First-principles data

[r2SCAN+SOC] TlAgI2 (I4/mcm, tetragonal), p-type conduction: thermopower at 600 K for a doping level of 1e+18 cm⁻³ = 702 uV/K, thermopower at 600 K for a doping level of 1e+19 cm⁻³ = 505 uV/K, thermopower at 600 K for a doping level of 1e+20 cm⁻³ = 316 uV/K, thermopower at 600 K for a doping level of 1e+21 cm⁻³ = 148 uV/K
[HSE06+SOC] Ca3B2S6 (C2/c, monoclinic), p-type conduction: thermopower at 600 K for a doping level of 1e+18 cm⁻³ = 697 uV/K, thermopower at 600 K for a doping level of 1e+19 cm⁻³ = 498 uV/K, thermopower at 600 K for a doping level of 1e+20 cm⁻³ = 299 uV/K, thermopower at 600 K for a doping level of 1e+21 cm⁻³ = 104 uV/K
[HSE06+SOC] InAl2P3 (Cc, monoclinic), p-type conduction: thermopower at 600 K for a doping level of 1e+18 cm⁻³ = 663 uV/K, thermopower at 600 K for a doping level of 1e+19 cm⁻³ = 466 uV/K, thermopower at 600 K for a doping level of 1e+20 cm⁻³ = 274 uV/K, thermopower at 600 K for a doping level of 1e+21 cm⁻³ = 109 uV/K
[r2SCAN+SOC] Sr3(BO3)P (P63/mmc, hexagonal), mobile electrons: thermopower at 600 K for a doping level of 1e+18 cm⁻³ = -628 uV/K, thermopower at 600 K for a doping level of 1e+19 cm⁻³ = -434 uV/K, thermopower at 600 K for a doping level of 1e+20 cm⁻³ = -268 uV/K, thermopower at 600 K for a doping level of 1e+21 cm⁻³ = -142 uV/K
[r2SCAN+SOC] Sb2TeSe2 (R-3m, rhombohedral), mobile electrons (remark: The undoped crystal's own electrons and holes change the coefficient by 10 μV/K or more up to 10¹⁸ per cm³ at 600 K and up to 10¹⁹ at 900 K, and the second set's often at heavier doping and lower temperature too. Those values hang on the gap, and on giving electrons and holes the same relaxation time. r2SCAN usually makes a gap too narrow. HSE06 gives these bands a gap of 0.50 eV): thermopower at 600 K for a doping level of 1e+18 cm⁻³ = -236 uV/K, thermopower at 600 K for a doping level of 1e+19 cm⁻³ = -323 uV/K, thermopower at 600 K for a doping level of 1e+20 cm⁻³ = -173 uV/K, thermopower at 600 K for a doping level of 1e+21 cm⁻³ = -91 uV/K
[r2SCAN+SOC] Ag5PTe2S4 (Amm2, orthorhombic), mobile electrons (remark: The undoped crystal's own electrons and holes change the coefficient by 10 μV/K or more up to 10²⁰ per cm³ at 300 K, up to 10²⁰ at 600 K and up to 10²⁰ at 900 K, and the second set's often at heavier doping and lower temperature too. Those values hang on the overlap, and on giving electrons and holes the same relaxation time. r2SCAN can close a real gap. HSE06 gives these bands a gap of 0.16 eV): thermopower at 600 K for a doping level of 1e+18 cm⁻³ = -92 uV/K, thermopower at 600 K for a doping level of 1e+19 cm⁻³ = -95 uV/K, thermopower at 600 K for a doping level of 1e+20 cm⁻³ = -105 uV/K, thermopower at 600 K for a doping level of 1e+21 cm⁻³ = -5 uV/K
[HSE06+SOC] NbTe4 (P4/mcc), holes: thermopower at 600 K for a doping level of 1e+18 cm⁻³ = -11 uV/K, thermopower at 600 K for a doping level of 1e+19 cm⁻³ = -12 uV/K, thermopower at 600 K for a doping level of 1e+20 cm⁻³ = -12 uV/K, thermopower at 600 K for a doping level of 1e+21 cm⁻³ = -15 uV/K
[r2SCAN+SOC] Cu2ZnSiSe3S (Cm, monoclinic), p-type conduction (remark: The undoped crystal's own electrons and holes change the coefficient by 10 μV/K or more up to 10¹⁸ per cm³ at 900 K, and the second set's often at heavier doping and lower temperature too. Those values hang on the gap, and on giving electrons and holes the same relaxation time. r2SCAN usually makes a gap too narrow. HSE06 gives these bands a gap of 1.75 eV): thermopower at 600 K for a doping level of 1e+18 cm⁻³ = 672 uV/K, thermopower at 600 K for a doping level of 1e+19 cm⁻³ = 475 uV/K, thermopower at 600 K for a doping level of 1e+20 cm⁻³ = 287 uV/K, thermopower at 600 K for a doping level of 1e+21 cm⁻³ = 144 uV/K
[r2SCAN+SOC] Pt3Ga7 (Im-3m, cubic), mobile electrons (remark: The undoped crystal's own electrons and holes change the coefficient by 10 μV/K or more up to 10²¹ per cm³ at 300 K, up to 10²¹ at 600 K and up to 10²¹ at 900 K, and the second set's often at heavier doping and lower temperature too. Those values, of which some even have their sign reversed, hang on the overlap, and on giving electrons and holes the same relaxation time. HSE06 gives these bands no gap): thermopower at 600 K for a doping level of 1e+18 cm⁻³ = -1 uV/K, thermopower at 600 K for a doping level of 1e+19 cm⁻³ = -1 uV/K, thermopower at 600 K for a doping level of 1e+20 cm⁻³ = -1 uV/K, thermopower at 600 K for a doping level of 1e+21 cm⁻³ = 2 uV/K
[r2SCAN+SOC] SrLu2O4 (Cmcm, orthorhombic), mobile electrons: thermopower at 600 K for a doping level of 1e+18 cm⁻³ = -538 uV/K, thermopower at 600 K for a doping level of 1e+19 cm⁻³ = -342 uV/K, thermopower at 600 K for a doping level of 1e+20 cm⁻³ = -158 uV/K, thermopower at 600 K for a doping level of 1e+21 cm⁻³ = -43 uV/K
[r2SCAN+SOC] BaYCuTe3 (Cmcm, orthorhombic), p-type conduction (remark: The undoped crystal's own electrons and holes change the coefficient by 10 μV/K or more up to 10¹⁸ per cm³ at 600 K and up to 10¹⁹ at 900 K, and the second set's often at heavier doping and lower temperature too. Those values hang on the gap, and on giving electrons and holes the same relaxation time. r2SCAN usually makes a gap too narrow. HSE06 gives these bands a gap of 0.90 eV): thermopower at 600 K for a doping level of 1e+18 cm⁻³ = 493 uV/K, thermopower at 600 K for a doping level of 1e+19 cm⁻³ = 315 uV/K, thermopower at 600 K for a doping level of 1e+20 cm⁻³ = 156 uV/K, thermopower at 600 K for a doping level of 1e+21 cm⁻³ = 44 uV/K
[r2SCAN+SOC] SrGe3S4 (Pm), holes (remark: The undoped crystal's own electrons and holes change the coefficient by 10 μV/K or more up to 10¹⁸ per cm³ at 900 K, and the second set's often at heavier doping and lower temperature too. Those values hang on the gap, and on giving electrons and holes the same relaxation time. r2SCAN usually makes a gap too narrow. HSE06 gives these bands a gap of 1.19 eV): thermopower at 600 K for a doping level of 1e+18 cm⁻³ = 635 uV/K, thermopower at 600 K for a doping level of 1e+19 cm⁻³ = 437 uV/K, thermopower at 600 K for a doping level of 1e+20 cm⁻³ = 240 uV/K, thermopower at 600 K for a doping level of 1e+21 cm⁻³ = 68 uV/K